Computed values

Within r2SCAN, strontium indate (Fd-3m, no. 227) is found to have a root-mean-square displacement of Sr along one axis at 0 K of 0.040 Å, a root-mean-square displacement of In along one axis at 0 K of 0.034 Å and a root-mean-square displacement of O along one axis at 0 K of 0.057 Å.
Within r2SCAN, ScZrRhIr (F-43m, no. 216) is found to have an interband contribution to ε2 at 0.5 eV of 64, an interband contribution to ε2 at 0.75 eV of 44, an interband contribution to ε2 at 1 eV of 26, an interband contribution to ε2 at 1.25 eV of 19, an interband contribution to ε2 at 1.5 eV of 17 and an interband contribution to ε2 at 2 eV of 10.
a (0001)-oriented ordered Hf0.75Ti0.25N surface (R-3m, no. 166) (half a layer of Ti termination above N) was studied in r2SCAN, where its direction-averaged surface stress (tensile positive) equals -2.0 N/m.
Within HSE06, Ag2HgSiSeS3 (Cm) is found to have a calculated direct gap Eg^dir of 1.54 eV, a calculated SOC-corrected band gap of 1.34 eV, a D_calc of 5.50 g/cc and an energy relative to the most stable decomposition products of 26 meV atom⁻¹.
K3LaAc2Te6 (C2/m, no. 12) was studied in r2SCAN+rVV10, where its ΔHf equals -1.75 eV/atom.
BaAuGe (P-6m2) was studied in r2SCAN, where its density of electronic states at εF equals 0.79 per eV per atom.
Within r2SCAN+rVV10, amorphous Al0.79Zr0.21O1.6 (remark: a learned potential made the glass) is found to have a Cahill–Pohl κ_min at room temperature of 1.3 W/m·K, a high-temperature minimum thermal conductivity (Cahill model) of 1.6 W/m·K, a speed of sound (longitudinal) of 6.95 km/s and a transverse elastic wave velocity of 3.80 km/s.
lithium cyanide (Pnma, no. 62) was studied in r2SCAN, where its shear elastic modulus equals 4.4 GPa, its modulus of elasticity equals 11.1 GPa, its lateral contraction ratio ν equals 0.27, its D_calc equals 1.05 g/cc, its bulk modulus of elasticity equals 5.8 GPa and its AU equals 9.8. As measured, it has a density of 1.0755 g/cm³ (orthorhombic).
Within r2SCAN, SrAlGaS2Se2 (Ama2, no. 40) is found to have a directional harmonic mean hole mass ⟨1/mh*⟩⁻¹ of 0.775 m0, a maximum zone-centre vibrational frequency of the computational cell of 451.9 cm^-1 and a mixing energy relative to SrGa2S2Se2 and SrAl2S2Se2 in the Cccm structure of 1.500 meV atom⁻¹.
Within r2SCAN, MnAl2 (Fd-3m, no. 227) is found to have a Mn 3d orbital occupancy per atom of 5.9, a Mn 3d-band center vs. EF (occupied states) of -2.54 eV, an Al 3p orbital occupancy per atom of 2.2 and an Al 3p-band center vs. EF (occupied states) of -4.05 eV.
Within HSE06, a Sc dopant on a Si site in 4H-silicon carbide (remark: at or just beyond a band edge in HSE06) is found to have a (1+/0) thermodynamic transition level above the valence band edge of -0.04 eV and a donor ionization energy (1+/0) of 3.18 eV.
A La dopant on a Ba site in BaMgTe2 (Pnma, no. 62) (under the most favorable growth conditions for the defect) was studied in r2SCAN+rVV10 with HSE06 band edges, where its defect formation energy with EF halfway between the VBM and CBM equals -0.43 eV.